Simulation summary

At the DFT (LDA) level, TiO₂-B shows a cell volume (Z = 8) of 276.1 Å³.

At the DFT-r2SCAN level, CuPt5O8 (P-4m2) shows a cell volume of 170.8 Å³, a number of atoms in the cell of 14 and a volume per atom of 12.20 Å³.

At the Stillinger-Weber (force field) level, monoclinic ordered HgS₀.₂₅Te₀.₅Se₀.₂₅ (Cm, No. 8) shows a unit cell volume (16 atoms) of 478.3 Å³ and a volume per atom of 29.90 Å³.

At the SevenNet-l3i5 (machine-learned potential) level, monoclinic LiScTiRuO₆ (P2₁, No. 4) shows a unit cell volume of 207.3 Å³ and a number of atoms in the cell of 20.

At the DFT-r2SCAN level, monoclinic U₃Ni₂Si₇ (Pm, No. 6) shows a cell volume of 200.5 Å³ and a number of formula units Z of 1.

According to PET-OMat-S (machine-learned potential), rhombohedral Au₄InSb (R3, No. 146) has a conventional cell volume (hexagonal axes, Z = 3) of 374.5 Å³.

According to WC, K2AgAuS2 (P-6m2) has a unit cell volume (6 atoms) of 146.4 Å³.

According to r²SCAN+rVV10, tetragonal ordered Hg₀.₇₅Zn₀.₂₅S (I4̄2m, No. 121) has a unit cell volume of 381.3 Å³ and a number of atoms in the cell of 16.